Computed values

Al₂Ga₄P₅Sb (Pm, monoclinic)
functional: GFN1-xTB (tight binding)
volume of the conventional unit cell (Z = 1): 273.3 Å³
volume per atom: 22.77 Å³

Na₃BO₄ (P2₁/c, monoclinic)
functional: DFT-HSE06
unit cell volume: 392.3 Å³
number of formula units Z: 4
volume per atom: 12.26 Å³

AlRu₂Ge (Fm-3m, cubic)
functional: DFT-r2SCAN
volume of the conventional unit cell (16 atoms): 212.3 Å³

BeOs₂Si (Fm-3m, cubic)
functional: DFT-r2SCAN
conventional cell volume (16 atoms): 188.2 Å³
volume per atom: 11.76 Å³

lithium oxide (P6₃mc, hexagonal)
functional: DFT-r2SCAN
cell volume V: 49.50 Å³
number of atoms in the cell: 6

InHfPt₂ (P6₃/mmc, hexagonal)
functional: DFT-r2SCAN
cell volume: 148.1 Å³
number of formula units Z: 2
volume per atom: 18.51 Å³

body-centered cubic strontium
functional: DFT (LDA)
volume of the conventional unit cell (2 atoms): 95.59 Å³
volume per atom: 47.79 Å³

CdI2-type tin diselenide
functional: r2SCAN+rVV10
volume of the unit cell (3 atoms): 78.97 Å³

CeIr2 (Fd-3m)
functional: SCAN
cell volume: 426.5 Å³
number of atoms in the cell: 24

Ti5RhPt2 (P-4m2)
functional: DFT-r2SCAN
volume of the unit cell (8 atoms): 123.1 Å³

bismite (bismuth oxide)
functional: SevenNet-l3i5 (machine-learned potential)
unit cell volume (Z = 4): 342.5 Å³

Li2AuI3 (C222)
functional: r2SCAN+rVV10
unit cell volume: 784.6 Å³
number of formula units Z: 4
volume per atom: 32.69 Å³

CuAgCaSi₂ (F222, orthorhombic)
functional: HISS+SOC
unit-cell volume: 355.3 Å³
number of atoms in the cell: 20
volume per atom: 17.77 Å³

GaScCa (P4/nmm, tetragonal)
functional: HSE12s+SOC
unit cell volume (6 atoms): 161.3 Å³
volume per atom: 26.88 Å³

Zn₃CdS₄ (P3m1, trigonal)
functional: PET-OMat-S (machine-learned potential)
unit cell volume: 173.0 Å³
number of atoms in the cell: 8

silver tellurite (P2₁/c, monoclinic)
functional: HSEsol
unit-cell volume (Z = 4): 359.3 Å³

AlY₂Mg (Immm, orthorhombic)
functional: DFT-HSE06
volume of the conventional unit cell: 199.1 Å³
number of atoms in the cell: 8

Ni₃Hf₃Ge₂Si (P-62m, hexagonal)
functional: PET-OMat-S (machine-learned potential)
unit cell volume (Z = 1): 136.4 Å³

Rb₂AsGeH (P2₁/m, monoclinic)
functional: PET-MAD-S 1.6 (machine-learned potential)
cell volume (Z = 2): 283.9 Å³

beryllium nitride (P6₃/mmc, hexagonal)
functional: PET-OMAD-S (machine-learned potential)
conventional cell volume: 67.81 Å³
number of atoms in the cell: 10

IrMg₂Lu (Cmcm, orthorhombic)
functional: DFT-r2SCAN
unit cell volume (16 atoms): 330.2 Å³

magnesium silicide (Cmmm, orthorhombic)
functional: DFT-PBE
cell volume V: 228.4 Å³
number of atoms in the cell: 12

GaAl₂InO₆ (Cm, monoclinic)
functional: DFT-PBE
conventional cell volume: 226.1 Å³
number of formula units Z: 2

In₂IrRhLa₆ (R-3, rhombohedral)
functional: DFT-r2SCAN
unit cell volume (hexagonal axes, 30 atoms): 998.7 Å³

In₆BP₅As₂ (I4mm, tetragonal)
functional: DFT-PBEsol
cell volume: 572.3 Å³
number of atoms in the cell: 28

MgSb (Pnma, orthorhombic)
functional: r2SCAN+rVV10
conventional cell volume (Z = 4): 220.7 Å³

VLiF₃ (R-3, rhombohedral)
functional: DFT-PBE
unit-cell volume (hexagonal axes, 30 atoms): 335.1 Å³
volume per atom: 11.17 Å³

CaF2-type platinum dialuminide
functional: DFT-PBE
unit-cell volume (Z = 4): 210.2 Å³

monoclinic perovskite bismuth manganite (C2/c, monoclinic)
functional: DFT-r2SCAN
conventional cell volume (40 atoms): 487.6 Å³

Pt2S3Te (P3m1)
functional: vdW-DF3-opt2
volume of the unit cell: 116.3 Å³
number of formula units Z: 1

Pt₇Li (Fm-3m, cubic)
functional: PET-OMat-S (machine-learned potential)
volume of the conventional unit cell: 483.5 Å³
number of formula units Z: 4

K2TlF5 (Pnma)
functional: DFT-r2SCAN
cell volume: 503.7 Å³
number of atoms in the cell: 32